Computed values

Cd2SnGeAs4 [C2] was studied in r²SCAN, where its volume of the conventional unit cell equals 429.6 Å³ and its number of formula units Z equals 2.
Within GGA-PBE, KMn2F7 [C2/c] is found to have a volume of the conventional unit cell of 632.8 Å³, a number of formula units Z of 4 and a volume per atom of 15.82 Å³.
ScRuSb [Pnma] was studied in r²SCAN+rVV10, where its volume of the conventional unit cell equals 227.3 Å³ and its number of atoms in the cell equals 12.
Hf2Ti2CN3 [P3m1] was studied in SG4, where its volume of the conventional unit cell (Z = 1) equals 84.42 Å³.
CsMgVO4 [P21/m] was studied in r²SCAN, where its volume of the conventional unit cell (Z = 2) equals 284.6 Å³.
Within r²SCAN, GdAg4Si2 [Cmmm] is found to have a volume of the conventional unit cell (Z = 2) of 255.1 Å³.
Within PET-OMAD-S (machine-learned potential), Sr3Al [P4/mmm] is found to have a volume of the conventional unit cell (Z = 1) of 161.2 Å³ and a volume per atom of 40.30 Å³.
Within r²SCAN+rVV10, LaAgSb2O5 [P-1] is found to have a volume of the conventional unit cell (18 atoms) of 344.2 Å³.
BeZn2S3 [R3m] was studied in PET-OMat-S+D3(BJ) (machine-learned potential), where its volume of the conventional unit cell (hexagonal axes, Z = 3) equals 316.8 Å³.
AlInGa4As6 [Cm] was studied in LDA, where its volume of the conventional unit cell (Z = 2) equals 553.5 Å³ and its volume per atom equals 23.06 Å³.
Within r²SCAN, Ca3Sc2HfAs6 [C2/m] is found to have a volume of the conventional unit cell of 555.6 Å³, a number of formula units Z of 2 and a volume per atom of 23.15 Å³.
Within vdW-DF-C09, Ca4Pt2Pd [R-3m] is found to have a volume of the conventional unit cell (hexagonal axes, 21 atoms) of 479.6 Å³.
Within r²SCAN, Ta4NbGe3 [I4/mcm] is found to have a volume of the conventional unit cell (Z = 4) of 529.9 Å³.
Cs20P6TeCl14 [P-3] was studied in r²SCAN, where its volume of the conventional unit cell equals 1788 Å³ and its number of atoms in the cell equals 41.
Cs4Ca2Cl4IBr3 [Amm2] was studied in PET-MAD-S 1.6 (machine-learned potential), where its volume of the conventional unit cell equals 1083 Å³, its number of formula units Z equals 2 and its volume per atom equals 38.68 Å³.
La2Pd6SnGe [C2/m] was studied in PET-MAD-S 1.6 (machine-learned potential), where its volume of the conventional unit cell equals 417.5 Å³ and its number of formula units Z equals 2.
Sn3Ge2Si3 [P3m1] was studied in GFN1-xTB (tight binding), where its volume of the conventional unit cell equals 210.5 Å³, its number of formula units Z equals 1 and its volume per atom equals 26.32 Å³.
antiperovskite Sr3PbO [Pm-3m] was studied in r²SCAN+rVV10, where its volume of the conventional unit cell equals 135.9 Å³ and its number of formula units Z equals 1.
Within PET-OMAD-S+D3(BJ) (machine-learned potential), wittichenite (Cu3BiS3) is found to have a volume of the conventional unit cell of 475.4 Å³, a number of formula units Z of 4 and a volume per atom of 16.98 Å³.
Mg4Te3S [Pmm2] was studied in r²SCAN, where its volume of the conventional unit cell (8 atoms) equals 244.9 Å³.
Within r²SCAN, Li2Ca [P6222] is found to have a volume of the conventional unit cell (Z = 3) of 260.4 Å³.
CdI2-type SnSe2 was studied in LDA, where its volume of the conventional unit cell (Z = 1) equals 74.05 Å³ and its volume per atom equals 24.68 Å³.
InGaAl2O6 [Cm] was studied in SevenNet-0 (machine-learned potential), where its volume of the conventional unit cell equals 219.4 Å³ and its number of formula units Z equals 2.
ZrPt5 [Cmmm] was studied in GGA-PBEsol, where its volume of the conventional unit cell (Z = 2) equals 188.3 Å³ and its volume per atom equals 15.69 Å³.